Computed values

GeI2 (germanium diiodide) [P6_3mc, no. 186] by r2SCAN+rVV10 → rms displacement at 298 K (Ge, c) 0.187 Å, rms displacement at 298 K (Ge, perpendicular to c) 0.149 Å, rms displacement at 298 K (I, c) 0.141 Å, rms displacement at 298 K (I, perpendicular to c) 0.123 Å
NaGaCr4S8 [F-43m, no. 216] by HSE06 → calculated band gap 2.22 eV
NdAgP4O12 [P21/c] by r2SCAN → mean Bader basin volume (Ag) 19.7 Å³, mean Bader basin volume (Nd) 16.1 Å³, mean Bader basin volume (P) 2.8 Å³, mean Bader basin volume (O) 15.5 Å³
La2Ge9 [Pmmn, no. 59] by r2SCAN → nearest neighbours (Ge–Ge) 2.47 Å, nearest neighbours (La–Ge) 3.07 Å
Sn4PbS2Se3 [Imm2, no. 44], at 1 GPa by PBEsol → lowest optical phonon at the zone centre (negative if imaginary) -42.08 cm⁻¹
Na3Li2AgCl6 [C2/m, no. 12] by r2SCAN → energy of formation -1.83 eV/atom
Y8Pd2Pt [C2/m, no. 12] by r2SCAN → net spin moment (with spin-orbit coupling) 0.61 μB per formula unit
Rb2CaHg2Se4 [C2/m] by r2SCAN+rVV10 → field gradient Vzz (Rb) -0.98 ×10²¹ V/m², field gradient's asymmetry (Rb) 0.37, quadrupole coupling size (Rb) 3.15 MHz, highest NQR line (Rb) 1.61 MHz, field gradient Vzz (Ca) 3.24 ×10²¹ V/m², field gradient's asymmetry (Ca) 0.17
Pd3Au2Zn2 [C2/m, no. 12] by r2SCAN → elastic constant (C44) 52.1 GPa, elastic constant (C55) 28.0 GPa, elastic constant (C66) 66.9 GPa, elastic constant (C15) -6.6 GPa, elastic constant (C25) 5.0 GPa, elastic constant (C35) 14.4 GPa
layered perovskite Ca3Ti2O7(100) covered by B2 PrCd(100) by r2SCAN+rVV10 (remark: this method failed a lab check: work of separation) → work of separation 1.91 J/m²
Cd2Hg3Se2Te3 [Cm, no. 8] by HSE06 → calculated gap between filled and empty levels 0.084 eV
MgMnInO4 [P4_122, no. 91], at 300 K by r2SCAN+U → frequency below which heat is carried (50%) 65 cm-1, frequency below which heat is carried (90%) 162 cm-1
W2MnB2 [Immm, no. 71] by r2SCAN with spin–orbit coupling → orbital moments (spins along c, W) 0.006 μB, orbital moments (spins along c, Mn) 0.090 μB, orbital moments (spins along a, W) 0.001 μB, orbital moments (spins along a, Mn) 0.118 μB
amorphous Al3O3N, Ni on Al's site, mean over sites by HSE06 (remark: this method failed its lab check in oxides; a learned potential made the glass; often metastable) → transition level above valence band (-1/-2) 4.49 eV, transition level below conduction band (-1/-2) 0.08 eV
CsBiF6 (cesium hexafluorobismuthate) [R-3, no. 148], fluorine monovacancy by r2SCAN with HSE06 band edges → unpaired electrons (charge +1) 0.00, unpaired electrons (charge 0) 1, unpaired electrons (charge -1) 0.00
ScCoGe [P-62m, no. 189], double counting: fixed, kelvin: 600 by PBEsol+DMFT at 600 K with a fixed double counting → magnetic ions' share of the states at the poorer edge of the gap by DMFT, taken as 0 if there is no gap or a wide band sets it 0.00 %
Ho2MgSn2 [P4/mbm, no. 127] by r2SCAN+rVV10 → density 7.69 g/cm³, energy above competing phases 15 meV/atom, states at Fermi level 0.30 per eV per atom
TaTi2InB [P4/mmm] by HISS → lowest optical phonon at the zone centre (negative if imaginary) 120.1 cm⁻¹
Ba2Ga [Pnma, no. 62] by vdW-DF3-opt2 → barrier to sliding 2.04 meV/Å², barrier to sliding, at the harder gap if there are two 2.04 meV/Å²
Li3NdBi2 [P-3m1] by PBEsol → density of states within about 0.2 eV of the Fermi level 1.439 states/eV per atom, spin polarisation near the Fermi level 88.68 %, largest spin moment on one atom 3.319 μB
Sr4BiNTe [Cmcm] by r2SCAN+rVV10 → quadrupole coupling size (N) 0.987 MHz, highest NQR line (N) 0.750 MHz, field gradient Vzz (Te) -5.43 ×10²¹ V/m², field gradient's asymmetry (Te) 0.17
CsLiHgS2 [Cmme, no. 67], lithium monovacancy by r2SCAN+rVV10 with HSE06 band edges (remark: further charges may be stable) → transition level above valence band (+3/+1) 0.05 eV, transition level below conduction band (+3/+1) 3.45 eV, transition level above valence band (+1/-1) 0.90 eV, transition level below conduction band (+1/-1) 2.59 eV
ScMoO4 [Pbcn] by r2SCAN+U and HSE06 → highest polar longitudinal frequency 815 cm-1
BaCaPb [Pnma, no. 62], conduction electrons by r2SCAN with spin–orbit coupling (remark: The undoped crystal's own electrons and holes change the coefficient by 10 μV/K or more up to 10¹⁹ per cm³ at 600 K and up to 10²⁰ at 900 K, and the second set's often at heavier doping and lower temperature too. Those values hang on the gap, and on giving electrons and holes the same relaxation time. r2SCAN usually makes a gap too narrow) → Seebeck coefficient at 300 K (doping 1e+18 per cm³) -377 μV/K, Seebeck coefficient at 300 K (doping 1e+19 per cm³) -189 μV/K, Seebeck coefficient at 300 K (doping 1e+20 per cm³) -61 μV/K, Seebeck coefficient at 300 K (doping 1e+21 per cm³) -51 μV/K
Pt5Au4 [I4/mmm, no. 139], neutral platinum monovacancy (next to 6 Au and 6 Pt), 27-atom cell by PBEsol → density of states within about 0.4 eV of the Fermi level 1.022 states/eV per atom
Na4SnO3 [Cc, no. 9] by r2SCAN → field gradient Vzz (Sn) -17.1 ×10²¹ V/m², field gradient's asymmetry (Sn) 0.18
Ba3SrS4 (111) surface [P4/mmm, no. 123], BaS-terminated, with SrS beneath, from the bulk band edges by HSE06 → surface electron affinity 1.86 eV
Ca2LaRu [Cmcm] by r2SCAN+rVV10 → states at the Fermi level per eV per atom of its element (Ca 3d) 0.45, states at the Fermi level per eV per atom of its element (La 5d) 0.65, states at the Fermi level per eV per atom of its element (La 4f) 0.051, states at the Fermi level per eV per atom of its element (Ru 4d) 0.39
rhombohedral perovskite LaCuO3, -1% biaxial strain in the (10-10) plane by PET-OMAD-S (machine-learned potential) → lowest optical phonon at the zone centre (negative if imaginary) 69.20 cm⁻¹
CdCl2-type manganese(II) chloride by r2SCAN+U+rVV10 and HSE06 → static permittivity 6.5
CaMg6Ag4 [P-6m2, no. 187] by r2SCAN → plasma frequency 5.45 eV, rms Fermi velocity 7.38 ×10⁵ m/s, resistivity times mean free path 13.1 ×10⁻¹⁶ Ω m², lowest plasma frequency 4.64 eV, highest plasma frequency 6.79 eV, resistivity times mean free path along best axis 9.34 ×10⁻¹⁶ Ω m²
LuZrCo2Si2 (101) surface [P2_1/m, no. 11] by r2SCAN → surface energy 1.67 J/m2